{"compound": "corundum-type In2O3", "space_group": "R-3c", "method": "PBE+D3(BJ)", "conventional cell volume (hexagonal axes, Z = 6) [Å³]": 396.5}
{"compound": "Ru2TeS3", "space_group": "P21", "method": "r2SCAN+rVV10", "unit-cell volume [Å³]": 199.9, "number of atoms in the cell": 12}